Calculated properties

With r²SCAN, we obtain for Al in dilute solid solution in Sc3SnC (Pm-3m, #221) (remark: it replaces Sn; with a chemical potential of -2.75 eV for the replaced atom) a solution energy referenced to the solute's elemental chemical potential of -1.98 eV.

Calculations on Nb in dilute solid solution in Co3Ru (P-6m2, #187) with r²SCAN (remark: it replaces Co; with a chemical potential of 0.0 eV for the replaced atom) yield a solution energy referenced to the solute's elemental chemical potential of -0.28 eV.

Calculations on a dilute In solute in LaNiSn (Pnma) with r²SCAN (remark: it replaces Sn; with a chemical potential of -0.92 eV for the replaced atom) yield a solution energy referenced to the solute's elemental chemical potential of -0.37 eV.

Calculations on a dilute Ir solute in SrPd2Sb2 (P4/nmm) with r²SCAN (remark: it replaces Pd; with a chemical potential of -0.84 eV for the replaced atom) yield a solution energy referenced to the solute's elemental chemical potential of -0.36 eV.

Calculations on a dilute Nb-on-Ta substitution in θ-TaN (P-6m2, #187) with r²SCAN (remark: with a chemical potential of -1.59 eV for the replaced atom) yield a solution energy referenced to the solute's elemental chemical potential of -1.60 eV.